{"formula": "YAl3N4", "sg": "Pm-3m", "xc": "DFT-HSE06", "unit-cell volume [Å³]": 81.92, "number of formula units Z": 1}
{"formula": "calcium pyroborate", "sg": "P-1", "xc": "DFT-r2SCAN", "unit-cell volume [Å³]": 219.6, "number of atoms in the cell": 18}
{"formula": "Na3 Ni4 O8", "sg": "P2/m", "xc": "r²SCAN+U", "unit-cell volume [Å³]": 153.8, "number of formula units Z": 1, "volume per atom [Å³]": 10.25}
{"formula": "GdSiBO5", "sg": "P21/c", "xc": "DFT-r2SCAN", "unit-cell volume (Z = 4) [Å³]": 345.6}
{"formula": "V2MoS4Se2", "sg": "P-6m2", "xc": "rev-vdW-DF2", "unit-cell volume (Z = 1) [Å³]": 167.4}
{"formula": "Hf1 In1 Zn1", "sg": "P63/mmc", "xc": "DFT-PBEsol", "unit-cell volume [Å³]": 111.5, "number of atoms in the cell": 6, "volume per atom [Å³]": 18.58}
{"formula": "Li2 O13 V6", "sg": "C2/m", "xc": "DFT-r2SCAN", "unit-cell volume [Å³]": 460.7, "number of formula units Z": 2, "volume per atom [Å³]": 10.97}
{"formula": "Mg1 Ni2 O3", "sg": "Cmmm", "xc": "PET-OMat-S (machine-learned potential)", "unit-cell volume (12 atoms) [Å³]": 126.7}
{"formula": "B20 PtAl", "sg": "P213", "xc": "optB88-vdW", "unit-cell volume (8 atoms) [Å³]": 119.5}
{"formula": "CsAg2YCl6", "sg": "R-3", "xc": "DFT-PBEsol", "unit-cell volume (hexagonal axes, 30 atoms) [Å³]": 956.6}
{"formula": "C3 Ge4 Pb1", "sg": "P3m1", "xc": "OFR2", "unit-cell volume [Å³]": 129.7, "number of formula units Z": 1}
{"formula": "lutetium cobaltite", "sg": "Pnma", "xc": "r²SCAN+U+rVV10", "unit-cell volume (Z = 4) [Å³]": 232.4}
{"formula": "zincblende cadmium oxide", "xc": "DFT-PBEsol", "unit-cell volume [Å³]": 130.6, "number of atoms in the cell": 8}
{"formula": "Al2 C4 Mo3 Nb3", "sg": "P3m1", "xc": "DFT-r2SCAN", "unit-cell volume [Å³]": 155.4, "number of atoms in the cell": 12}
{"formula": "Fe1 Li2 O3", "sg": "P31", "xc": "r²SCAN+U", "unit-cell volume [Å³]": 150.5, "number of formula units Z": 3}
{"formula": "TaAsP", "sg": "P4/nmm", "xc": "PET-OMat-S (machine-learned potential)", "unit-cell volume [Å³]": 98.47, "number of atoms in the cell": 6}
{"formula": "Ag1 P2 Zr6", "sg": "P-62m", "xc": "PET-OMat-S (machine-learned potential)", "unit-cell volume [Å³]": 177.5, "number of formula units Z": 1, "volume per atom [Å³]": 19.72}
{"formula": "WC-type ZrSe", "sg": "P-6m2", "xc": "DFT-PBEsol", "unit-cell volume [Å³]": 38.92, "number of formula units Z": 1}
{"formula": "Al3InAs4", "sg": "P-43m", "xc": "GFN1-xTB (tight binding)", "unit-cell volume [Å³]": 180.9, "number of formula units Z": 1}
{"formula": "CaZrF6", "sg": "Ia-3", "xc": "r²SCAN0", "unit-cell volume [Å³]": 885.1, "number of atoms in the cell": 64}
{"formula": "Co1 Mn1 O4 Zn2", "sg": "Pm", "xc": "r²SCAN+U+rVV10", "unit-cell volume [Å³]": 96.88, "number of formula units Z": 1}
{"formula": "strontium stannate", "sg": "Cmcm", "xc": "SevenNet-0 (machine-learned potential)", "unit-cell volume [Å³]": 275.1, "number of formula units Z": 4, "volume per atom [Å³]": 13.76}
{"formula": "AgPS", "sg": "Pnma", "xc": "DFT-r2SCAN", "unit-cell volume [Å³]": 249.6, "number of atoms in the cell": 12}
{"formula": "Hf4Pt3Au", "sg": "Pm", "xc": "SevenNet-0 (machine-learned potential)", "unit-cell volume (Z = 1) [Å³]": 153.7}